PBEsol+D3(BJ) run on Ga6PAs5 [P31m, trigonal], neutral arsenic vacancy (site 1 of 2), 36-atom cell (remark: doubtful) finished: net spin moment of the cell = 0.174 μB, largest spin moment on one atom = 0.015 μB
r2SCAN run on baddeleyite (zirconia), silver on the zirconium site, 1 in 8 finished: net spin moment of the cell = 1 μB, largest spin moment on one atom = 0.303 μB
HSE12s run on Ba3Cr2O8 [R-3m], La substituting for Ba (6-fold site), 1 in 6 finished: net spin moment of the cell = 5 μB, largest spin moment on one atom = 1.637 μB
r2SCAN+rVV10 run on Pd2In3 intermetallic [P-3m1, trigonal], manganese on the palladium site, 1 in 12 finished: net spin moment of the cell = 3.822 μB, largest spin moment on one atom = 3.977 μB
HSE06 run on Al3AsSb2 [P63mc, hexagonal], neutral interstitial antimony, 48-atom cell (remark: doubtful) finished: net spin moment of the cell = 0.000 μB, largest spin moment on one atom = 0.000 μB
r2SCAN run on bismuth molybdenum oxide Bi6MoO12 [R-3, rhombohedral], phosphorus on the oxygen site (next to 2 Bi), 1 in 24 finished: net spin moment of the cell = 1 μB, largest spin moment on one atom = 0.481 μB
r2SCAN run on strontium copper oxide Sr5Cu2O8 [I4/mmm, tetragonal], neutral interstitial copper, 45-atom cell finished: net spin moment of the cell = 1 μB, largest spin moment on one atom = 0.479 μB
HSE12 run on magnesium cadmium zinc oxide Mg2CdZn2O5 [I-4m2, tetragonal], lithium on the cadmium site, 1 in 5 (remark: doubtful) finished: net spin moment of the cell = 1 μB